DFT results

* Cd2MnPN4 (space group Amm2), on the lattice of Zn2MnPN4: PBEsol+DMFT largest local d moment surviving at long times in the paramagnet 3.754 Bohr magnetons, largest equal-time local magnetic moment of any d shell 3.876 Bohr magnetons